DFT results

According to MACE-MPA-0+D3(BJ) (machine-learned potential), Rb<sub>2</sub>Ga<sub>2</sub>As<sub>2</sub>O in No. 12 has a cell volume of 333.6 Å³ and a number of atoms in the cell of 14. At the PBE level, Li<sub>2</sub>TaNbO<sub>6</sub> in No. 83 shows a unit-cell volume of 115.7 Å³, a number of formula units Z of 1 and a volume per atom of 11.57 Å³. At the HISS+SOC level, Ge<sub>6</sub>SiC in No. 156 shows a unit cell volume (8 atoms) of 154.6 Å³. At the optB88-vdW level, WMo<sub>3</sub>Se<sub>8</sub> in No. 44 shows a unit cell volume of 517.1 Å³ and a number of formula units Z of 2. According to r2SCAN, Si<sub>3</sub>CO<sub>8</sub> in No. 5 has a unit cell volume (24 atoms) of 336.9 Å³. At the B3LYP level, cubic Laves phase ZrCr<sub>2</sub> shows a unit cell volume of 433.2 Å³, a number of atoms in the cell of 24 and a volume per atom of 18.05 Å³. At the PBE level, Sn4S5Te3 in R3m shows a volume of the unit cell (hexagonal axes) of 1024 Å³ and a number of formula units Z of 3. At the PET-OMat-S (machine-learned potential) level, V<sub>3</sub>Co<sub>4</sub>NiSi<sub>4</sub> in No. 6 shows a volume of the conventional unit cell of 142.9 Å³ and a number of formula units Z of 1. At the MACE-MPA-0+D3(BJ) (machine-learned potential) level, AgIrS2 in R-3m shows a volume of the conventional unit cell (hexagonal axes) of 207.2 Å³ and a number of atoms in the cell of 12. At the r2SCAN+rVV10 level, Na<sub>2</sub>Ge<sub>2</sub>Se<sub>5</sub> in No. 33 shows a cell volume of 947.5 Å³, a number of formula units Z of 4 and a volume per atom of 26.32 Å³. At the rigid-ion Morse (force field) level, ZrGeO4 in P4/nbm shows a conventional cell volume (Z = 2) of 124.6 Å³ and a volume per atom of 10.38 Å³. According to MACE-MPA-0 (machine-learned potential), NbAl5 in R32 has a conventional cell volume (hexagonal axes, 18 atoms) of 285.2 Å³. At the r2SCAN+rVV10 level, K<sub>2</sub>BiS<sub>2</sub> in No. 2 shows a unit cell volume of 323.2 Å³ and a number of atoms in the cell of 10. At the PBEsol level, VNbN2 in P-3m1 shows a cell volume V of 38.24 Å³ and a number of formula units Z of 1. At the r2SCAN+D3(BJ) level, Pt<sub>4</sub>S<sub>3</sub>Se<sub>3</sub>Te<sub>2</sub> in No. 8 shows a cell volume V of 504.0 Å³ and a number of formula units Z of 2. At the PBEsol level, MgTi2Rh3 in P4/mmm shows a volume of the conventional unit cell of 87.39 Å³, a number of atoms in the cell of 6 and a volume per atom of 14.56 Å³. According to PET-OMAD-S (machine-learned potential), CsCaCl3 in P4/mbm has a volume of the unit cell of 305.3 Å³, a number of atoms in the cell of 10 and a volume per atom of 30.53 Å³. According to HSE06, Hg<sub>3</sub>SSe<sub>2</sub> in No. 119 has a conventional cell volume (Z = 2) of 339.3 Å³ and a volume per atom of 28.28 Å³. According to r2SCAN, Hf<sub>2</sub>TiAg in No. 123 has a cell volume V of 78.12 Å³ and a number of atoms in the cell of 4. At the MACE-MPA-0 (machine-learned potential) level, strontium peroxide (SrO<sub>2</sub>) in No. 71 shows a unit cell volume (Z = 2) of 94.16 Å³. At the r2SCAN level, ScAl<sub>4</sub>N<sub>5</sub> in No. 119 shows a volume of the unit cell (20 atoms) of 223.4 Å³ and a volume per atom of 11.17 Å³. At the PBEsol level, PbSmO(BO<sub>3</sub>) in No. 38 shows a conventional cell volume of 197.4 Å³ and a number of formula units Z of 2. At the r2SCAN level, ZrTi<sub>2</sub>In<sub>5</sub> in No. 139 shows a unit cell volume (Z = 2) of 329.4 Å³. According to r2SCAN+rVV10, AgSn<sub>3</sub>Cl<sub>7</sub> in No. 4 has a unit cell volume of 619.7 Å³ and a number of formula units Z of 2. According to r2SCAN+rVV10, TiW<sub>2</sub>O<sub>8</sub> in No. 164 has a volume of the conventional unit cell of 162.6 Å³, a number of formula units Z of 1 and a volume per atom of 14.78 Å³. According to PBE, GeSi2O6 in C2 has a unit cell volume of 245.8 Å³, a number of formula units Z of 2 and a volume per atom of 13.66 Å³. According to r2SCAN, Bi<sub>2</sub>Mg<sub>6</sub>O<sub>9</sub> in No. 2 has a unit cell volume (34 atoms) of 394.4 Å³. According to r2SCAN, Nb<sub>2</sub>SiO<sub>4</sub> in No. 227 has a volume of the unit cell of 603.7 Å³ and a number of formula units Z of 8. According to rigid-ion Morse (force field), cubic barium titanate in No. 221 has a conventional cell volume (Z = 1) of 64.12 Å³ and a volume per atom of 12.82 Å³. At the r2SCAN+rVV10 level, KHg<sub>2</sub>RuBr<sub>8</sub> in No. 2 shows a unit cell volume of 354.2 Å³, a number of formula units Z of 1 and a volume per atom of 29.52 Å³. At the PET-OMat-S (machine-learned potential) level, Ta<sub>2</sub>TiWC<sub>3</sub> in No. 160 shows a volume of the unit cell (hexagonal axes, 21 atoms) of 249.1 Å³ and a volume per atom of 11.86 Å³. According to PBE, EuRu2P2 in I4/mmm has a unit cell volume of 172.4 Å³ and a number of formula units Z of 2.